Simulation summary

According to r2SCAN shifted to the HSE06 gap, Zn7Sb2O12 (C2/c) has a calculated absorption onset relative to the band gap of 0.95 eV, an energy at which direct absorption first reaches 10 per micrometre of 4.42 eV, a coefficient of direct absorption for 589 nm light of 0.00 per μm and an ideal solar cell efficiency for a 0.5 μm thick absorber with direct absorption only of 1.8 %.